B2 FeCo (space group Pm-3m) by LDA → magnetic moment per formula unit 4.59 μB
tetragonal Ba2UCuO6 (space group I4/m) by HSE06 (remark: other calculations of this phase find no net moment) → magnetic moment per formula unit 1.0 μB
tetragonal HfMn2Ni9 (space group P4/mmm) by r2SCAN → magnetic moment per formula unit 11.23 μB
orthorhombic Ti3Ag5 (space group Amm2) by WC (remark: another spin order may be lower) → magnetic moment per formula unit 2.36 μB